HfTiCr$_6$C$_4$N$_4$ (space group P-1)
functional: PBEsol+DMFT
electronic specific-heat coefficient γ: 19.82 mJ/(mol K²)